Calculated properties

crystal  space group  system  functional  remark  result
Sr3SbBO3  P63/mmc  B vacancy  r²SCAN with HSE06 band edges  -  ZPL of the conduction-band-to-defect transition (initial charge state -2) 1.66 eV; reorganisation energy λ for electron capture by a centre of charge -2 0.71 eV; mean energy of the phonons coupled to electron capture by a center of charge -2 47 meV; Huang–Rhys factor (lower bound) for electron capture in the -2 charge state 15.2; classical electron capture barrier for charge state -2 0.32 eV; PL band maximum ħω_max for radiative capture of a CBM electron in charge state -2 0.95 eV
CuHg2BS4  I-4  holes  r²SCAN + SOC  The undoped crystal's own electrons and holes change the coefficient by 10 μV/K or more up to 10¹⁹ per cm³ at 600 K and up to 10²⁰ at 900 K, and the second set's often at heavier doping and lower temperature too. Those values, of which some even have their sign reversed, hang on the gap, and on giving electrons and holes the same relaxation time. r2SCAN usually makes a gap too narrow. HSE06 gives these bands a gap of 1.27 eV  thermopower at 600 K for a doping level of 1e+18 cm⁻³ 131 μV/K; thermopower at 600 K for a doping level of 1e+19 cm⁻³ 507 μV/K; thermopower at 600 K for a doping level of 1e+20 cm⁻³ 331 μV/K; thermopower at 600 K for a doping level of 1e+21 cm⁻³ 168 μV/K
Mg2Au6Sn  C2/m  -  DFT-HSE06  -  calculated bandgap 0.00 eV
Ba3Al5  P63/mmc  -  DFT-r2SCAN  -  ε_2 at 0.5 eV excluding the intraband (Drude) term 34; ε_2 at 0.75 eV excluding the intraband (Drude) term 43; ε_2 at 1 eV excluding the intraband (Drude) term 30; ε_2 at 1.25 eV excluding the intraband (Drude) term 21; ε_2 at 1.5 eV excluding the intraband (Drude) term 22; ε_2 at 2 eV excluding the intraband (Drude) term 19
vertical MoTeS/MoxW1−xS2 (x = 0.25) heterostructure of monolayers  -  -  HSE06 with r²SCAN's spin-orbit shift  -  calculated band gap of the bottom layer 2.05 eV; calculated band gap of the top layer 1.49 eV
P42/mnm SnO2 (101)/R3m KBrO3 (11-20) interface  -  -  r²SCAN+rVV10 with HSE06 band edges  -  VBM of the film relative to the substrate 0.191 eV; CBM of the film relative to the substrate -1.74 eV
Y2MnCo2  Immm  -  DFT-r2SCAN  -  T_ord (mean field) 735 K
NaIF6  R-3m  -  DFT-PBEsol  -  median optical excitation energy 7.444 eV